| compound | symmetry | system | method | result | measured |
|---|---|---|---|---|---|
| Fe2Ir6Ru | P-1, no. 2 | - | r²SCAN | convex hull distance ΔE_hull 74 meV per atom; E_coh 6.52 eV per atom; D(E_F) 0.96 per eV per atom; unrenormalised electronic heat capacity coefficient 20.34 mJ/(mol K²); mass per unit volume 18.36 g/cm^3; formation enthalpy with spin-orbit coupling -0.045 eV per atom | - |
| SrMoF6 | P-1 | - | r2SCAN+U | isochoric heat capacity C_V at T = 50 K 44.0 J/(mol K); isochoric heat capacity C_V at T = 100 K 93.6 J/(mol K); isochoric heat capacity C_V at T = 200 K 144.8 J/(mol K); isochoric heat capacity C_V at T = 298 K 168.8 J/(mol K); isochoric heat capacity C_V at T = 600 K 190.4 J/(mol K); isochoric heat capacity C_V at T = 1000 K 196.0 J/(mol K) | - |
| CrB-type tantalum monoboride (TaB) | - | - | r2SCAN, harmonic, at constant volume | r²SCAN-calculated harmonic lattice heat capacity C_v at 298 K 37.0 J/(mol K) | heat capacity 47.34 J/(mol K) (CrB type) |
| VWMoRu | F-43m | - | r²SCAN | lowest ω_opt(Γ) (< 0 if imaginary) 128.3 cm^-1; coefficient of linear expansion at 300 K averaged over the three principal axes 6.306 10⁻⁶/K; average Grüneisen parameter at 300 K 1.958; heat capacity at 300 K under constant pressure 97.08 J/(mol K); entropy at 298.15 K 125.96 J/(mol K) | - |
| ZrAl2Ge | I4/mmm | - | PET-OMAD-S (machine-learned potential) | entropy at 298.15 K 114.12 J/(mol K) | - |
| CdNa2PuSb2 | Pmc21, no. 26 | - | r2SCAN+rVV10 | convex hull distance ΔE_hull 28 meV per atom; E_coh 2.74 eV per atom; D(E_F) 0.31 per eV per atom; unrenormalised electronic heat capacity coefficient 4.44 mJ/(mol K²); mass per unit volume 6.51 g/cm^3; formation enthalpy with spin-orbit coupling -0.562 eV per atom | - |
| C5Nb4 | I4/m, no. 87 | - | PBEsol+DMFT | γ 7.956 mJ/(mol K²) | - |
| CuInSe4Si | I-4, no. 82 | - | r2SCAN+rVV10 | isochoric heat capacity C_V at T = 50 K 61.6 J/(mol K); isochoric heat capacity C_V at T = 100 K 111.3 J/(mol K); isochoric heat capacity C_V at T = 200 K 149.1 J/(mol K); isochoric heat capacity C_V at T = 298 K 161.7 J/(mol K); isochoric heat capacity C_V at T = 600 K 170.8 J/(mol K); isochoric heat capacity C_V at T = 1000 K 173.6 J/(mol K) | - |
| As2GeNi7Sn2 | I4/mmm, no. 139 | - | r²SCAN | convex hull distance ΔE_hull 70 meV per atom; E_coh 4.26 eV per atom; D(E_F) 0.30 per eV per atom; unrenormalised electronic heat capacity coefficient 8.4 mJ/(mol K²); mass per unit volume 7.98 g/cm^3; formation enthalpy with spin-orbit coupling -0.200 eV per atom | - |
| NiRh3Zn4 | P4/mmm, no. 123 | - | r²SCAN | convex hull distance ΔE_hull 5 meV per atom; E_coh 3.76 eV per atom; D(E_F) 0.42 per eV per atom; unrenormalised electronic heat capacity coefficient 7.92 mJ/(mol K²); mass per unit volume 10.14 g/cm^3 | - |
| P2S7Zn2 | C2, no. 5 | - | r²SCAN | phonon entropy S_ph(50 K) 31 J/(mol K); phonon entropy S_ph(100 K) 94 J/(mol K); phonon entropy S_ph(200 K) 208 J/(mol K); phonon entropy S_ph(298 K) 295 J/(mol K); phonon entropy S_ph(600 K) 471 J/(mol K); phonon entropy S_ph(1000 K) 607 J/(mol K) | - |
| LaTiNiAs2 | I-4m2 | on the lattice of SrTiNiAs2 | PBEsol+DMFT | γ 13.450 mJ/(mol K²) | - |
| FeO20Ru4Sr10 | I4/m, no. 87 | - | r2SCAN+U | convex hull distance ΔE_hull 0.0 meV per atom; D(E_F) 0.10 per eV per atom; unrenormalised electronic heat capacity coefficient 8.1 mJ/(mol K²); mass per unit volume 5.72 g/cm^3 | - |
| CuNbPdRu | Pmmm, no. 47 | - | PBEsol+DMFT | γ 2.360 mJ/(mol K²) | - |
| FeSc2SnO6 | P1 | - | r2SCAN+U | isochoric heat capacity C_V at T = 50 K 20 J/(mol K); isochoric heat capacity C_V at T = 100 K 69 J/(mol K); isochoric heat capacity C_V at T = 200 K 151 J/(mol K); isochoric heat capacity C_V at T = 298 K 193 J/(mol K); isochoric heat capacity C_V at T = 600 K 233 J/(mol K); isochoric heat capacity C_V at T = 1000 K 243 J/(mol K) | - |
| Co3Ni4 | I4/mmm, no. 139 | [001] axis strained uniaxially by +1.6% | PBEsol+DMFT | γ 140.00 mJ/(mol K²) | - |
| AlHf2Rh5 | Pbam, no. 55 | - | r²SCAN | convex hull distance ΔE_hull 0.0 meV per atom; E_coh 6.45 eV per atom; D(E_F) 0.53 per eV per atom; unrenormalised electronic heat capacity coefficient 10.08 mJ/(mol K²); mass per unit volume 12.37 g/cm^3; formation enthalpy with spin-orbit coupling -1.010 eV per atom | - |
| Hf6FeP2 | P-62m | - | r²SCAN | convex hull distance ΔE_hull 85 meV per atom; E_coh 6.23 eV per atom; D(E_F) 0.63 per eV per atom; unrenormalised electronic heat capacity coefficient 13.41 mJ/(mol K²); mass per unit volume 12.23 g/cm^3; formation enthalpy with spin-orbit coupling -0.718 eV per atom | - |
| BaLiMnO3 | Cmcm, no. 63 | - | r2SCAN+U | phonon entropy S_ph(50 K) 12.0 J/(mol K); phonon entropy S_ph(100 K) 38.4 J/(mol K); phonon entropy S_ph(200 K) 91.2 J/(mol K); phonon entropy S_ph(298 K) 135.6 J/(mol K); phonon entropy S_ph(600 K) 228.6 J/(mol K); phonon entropy S_ph(1000 K) 301.8 J/(mol K) | - |
| CsCl-type GaRu | - | -1.5% isotropic strain within the (001) plane | PBEsol+DMFT | γ 5.218 mJ/(mol K²) | - |
| Ga2Mg3Y2 | C2/m, no. 12 | - | r²SCAN | convex hull distance ΔE_hull 88 meV per atom; E_coh 3.13 eV per atom; D(E_F) 0.64 per eV per atom; unrenormalised electronic heat capacity coefficient 10.57 mJ/(mol K²); mass per unit volume 3.96 g/cm^3 | - |
| RbLaW2O8 (rubidium lanthanum tungstate) | C2/m, no. 12 | - | r²SCAN | isochoric heat capacity C_V at T = 50 K 54 J/(mol K); isochoric heat capacity C_V at T = 100 K 114 J/(mol K); isochoric heat capacity C_V at T = 200 K 188 J/(mol K); isochoric heat capacity C_V at T = 298 K 229 J/(mol K); isochoric heat capacity C_V at T = 600 K 276 J/(mol K); isochoric heat capacity C_V at T = 1000 K 290 J/(mol K) | - |
| In2KPb2Rb | P4mm, no. 99 | - | r²SCAN | convex hull distance ΔE_hull 2 meV per atom; E_coh 2.31 eV per atom; D(E_F) 0.21 per eV per atom; unrenormalised electronic heat capacity coefficient 2.88 mJ/(mol K²); mass per unit volume 5.84 g/cm^3; formation enthalpy with spin-orbit coupling -0.329 eV per atom | - |
| ThSi2-type plutonium disilicide (PuSi2) | - | - | r²SCAN | convex hull distance ΔE_hull 21 meV per atom; E_coh 4.78 eV per atom; D(E_F) 0.47 per eV per atom; unrenormalised electronic heat capacity coefficient 3.30 mJ/(mol K²); mass per unit volume 8.79 g/cm^3; formation enthalpy with spin-orbit coupling -0.573 eV per atom | density 9.08 g/cm³ (α, tetragonal, C_c (ThSi2 type), calculated from lattice constants, X-ray) |
| NbO25Ta9 | I-4, no. 82 | - | r²SCAN | phonon entropy S_ph(50 K) 52 J/(mol K); phonon entropy S_ph(100 K) 182 J/(mol K); phonon entropy S_ph(200 K) 469 J/(mol K); phonon entropy S_ph(298 K) 707 J/(mol K); phonon entropy S_ph(600 K) 1222 J/(mol K); phonon entropy S_ph(1000 K) 1645 J/(mol K) | - |
| AuPtSr5 | P21/m, no. 11 | - | r²SCAN | convex hull distance ΔE_hull 48 meV per atom; E_coh 3.11 eV per atom; D(E_F) 0.72 per eV per atom; unrenormalised electronic heat capacity coefficient 11.90 mJ/(mol K²); mass per unit volume 5.04 g/cm^3; formation enthalpy with spin-orbit coupling -0.515 eV per atom | - |
| In7La | Fm-3m, no. 225 | - | r²SCAN | convex hull distance ΔE_hull 61 meV per atom; E_coh 2.84 eV per atom; D(E_F) 0.52 per eV per atom; unrenormalised electronic heat capacity coefficient 9.76 mJ/(mol K²); mass per unit volume 7.21 g/cm^3 | - |
| La2Mg4CuAu | Amm2 | - | r²SCAN | convex hull distance ΔE_hull 3 meV per atom; E_coh 3.11 eV per atom; D(E_F) 0.56 per eV per atom; unrenormalised electronic heat capacity coefficient 10.56 mJ/(mol K²); mass per unit volume 5.47 g/cm^3; formation enthalpy with spin-orbit coupling -0.368 eV per atom | - |
| CuLa2Pd3Sn4 | P-4m2, no. 115 | - | r²SCAN | convex hull distance ΔE_hull 4 meV per atom; E_coh 4.48 eV per atom; D(E_F) 0.44 per eV per atom; unrenormalised electronic heat capacity coefficient 10.4 mJ/(mol K²); mass per unit volume 8.39 g/cm^3; formation enthalpy with spin-orbit coupling -0.772 eV per atom | - |
| HfLaNbO6 | P-31c, no. 163 | - | r²SCAN | phonon entropy S_ph(50 K) 19.8 J/(mol K); phonon entropy S_ph(100 K) 57.6 J/(mol K); phonon entropy S_ph(200 K) 132.3 J/(mol K); phonon entropy S_ph(298 K) 195.3 J/(mol K); phonon entropy S_ph(600 K) 332.1 J/(mol K); phonon entropy S_ph(1000 K) 441.9 J/(mol K) | - |
| Ca2Cu2Y | P4/mbm, no. 127 | - | r²SCAN | convex hull distance ΔE_hull 92 meV per atom; E_coh 3.27 eV per atom; D(E_F) 0.60 per eV per atom; unrenormalised electronic heat capacity coefficient 7.10 mJ/(mol K²); mass per unit volume 3.93 g/cm^3 | - |
| Bi2SbZr3 | Cmcm, no. 63 | - | r2SCAN+rVV10 | convex hull distance ΔE_hull 0.0 meV per atom; E_coh 4.94 eV per atom; D(E_F) 0.56 per eV per atom; unrenormalised electronic heat capacity coefficient 7.92 mJ/(mol K²); mass per unit volume 9.20 g/cm^3; formation enthalpy with spin-orbit coupling -0.615 eV per atom | - |